{"compound": "orthorhombic CuGa₂Te₄", "space_group": "Ama2", "method": "r²SCAN+rVV10", "volume of the conventional unit cell [Å³]": 803.2, "number of atoms in the cell": 28}
{"compound": "orthorhombic BaS₃V", "space_group": "Cmc2₁", "method": "r2SCAN", "volume of the unit cell [Å³]": 466.6, "number of formula units Z": 4}
{"compound": "trigonal C₆FeN₆Pb₂", "space_group": "P3̄", "method": "r²SCAN+rVV10", "unit cell volume (15 atoms) [Å³]": 231.4}
{"compound": "Y20Si12C", "space_group": "P2/m", "method": "r2SCAN", "unit-cell volume [Å³]": 796.0, "number of formula units Z": 1}
{"compound": "orthorhombic FeNiPt", "space_group": "Imm2", "method": "r2SCAN", "volume of the unit cell [Å³]": 76.80, "number of formula units Z": 2}
{"compound": "trigonal Al₃CuTi₄", "space_group": "P3m1", "method": "r²SCAN+SOC", "volume of the conventional unit cell (8 atoms) [Å³]": 128.4}
{"compound": "Ga2AlTe3", "space_group": "C2/m", "method": "vdW-DF3-opt2", "unit-cell volume [Å³]": 736.1, "number of atoms in the cell": 24}
{"compound": "cubic Ca₃CdF₈", "space_group": "Pm3̄m", "method": "vdW-DF-cx", "conventional cell volume (12 atoms) [Å³]": 160.3}
{"compound": "Ba2P2PoS5", "space_group": "P-1", "method": "r²SCAN+rVV10", "cell volume [Å³]": 547.0, "number of atoms in the cell": 20}
{"compound": "chalcopyrite As₂BeGe", "method": "HSE06", "volume of the unit cell [Å³]": 314.5, "number of atoms in the cell": 16}
{"compound": "monoclinic AlO₄Sb", "space_group": "P2/c", "method": "r²SCAN+rVV10", "unit-cell volume (Z = 2) [Å³]": 119.2}
{"compound": "orthorhombic AlIn₃N₃Sb", "space_group": "Pmm2", "method": "PBEsol", "conventional cell volume [Å³]": 142.4, "number of formula units Z": 1, "volume per atom [Å³]": 17.80}